First-principles data

At the PET-OMAD-S+D3(BJ) (machine-learned potential) level, Bi2Sb2Se3Te3 (Pm) shows a unit cell volume (10 atoms) of 279.8 Å³.
According to EAM (force field), PdPtCoFe (Pmmm) has a volume of the conventional unit cell of 51.85 Å³ and a number of formula units Z of 1.
At the RPBE level, AlLiO2 (P41212) shows a cell volume V (Z = 4) of 177.8 Å³.
At the r²SCAN level, Zn2Rh3Ba (P6/mmm) shows a cell volume V (6 atoms) of 108.4 Å³.